DFT results

When MgZnO2 (space group #26) is calculated with r²SCAN, the volume of the unit cell is 94.56 Å³ and the number of formula units Z is 2.

We ran PBEsol on Sc2PdPt3Zn3 (space group Cm) and found that its volume of the unit cell (18 atoms) is 274.2 Å³ and its volume per atom is 15.24 Å³.

We ran r²SCAN on CdZn2Se3 (space group Cc) and found that its volume of the unit cell is 590.4 Å³ and its number of formula units Z is 4.

When Sr2RuPdZn (space group #44) is calculated with MACE-MPA-0 (machine-learned potential), the volume of the unit cell (Z = 2) is 238.6 Å³ and the volume per atom is 23.86 Å³.

We ran r²SCAN on Pt2CuAs (space group #225) and found that its volume of the unit cell (16 atoms) is 235.3 Å³.

When NbCu7 (space group Fm-3m) is calculated with PET-OMat-S (machine-learned potential), the volume of the unit cell (Z = 4) is 415.8 Å³.

When MnClF (space group P21/c) is calculated with r²SCAN+U, the volume of the unit cell is 206.6 Å³, the number of formula units Z is 4 and the volume per atom is 17.22 Å³.

We ran HSE06 on HfPdCu (space group #123) and found that its volume of the unit cell (6 atoms) is 96.44 Å³.